Al$_{2}$Cu$_{2}$SSe$_{3}$ (space group No. 5)
functional: r2SCAN
bulk modulus B: 76 GPa

Rb$_{2}$Se$_{4}$TaTl (space group No. 121)
functional: r2SCAN
r2SCAN E$_{g}$ w/o SOC: 2.45 eV

AlAu$_{4}$Mn (space group No. 12)
functional: r2SCAN
bulk modulus B: 138 GPa

O$_{4}$PbSi (space group No. 13)
functional: PBEsol
remark: doubtful: two programs disagree under PBEsol
calculated energy gap: 0.66 eV